First-principles data

When Sc5Ru4Pt in P4/mmm is calculated with r²SCAN, the wavelength of the reflectance dip is 440 nm and the reflectivity at the dip wavelength is 38 %.

We ran r²SCAN on La2CuAl7 in P4mm and found that its wavelength of the reflectance dip is 480 nm and its reflectivity at the dip wavelength is 57 %.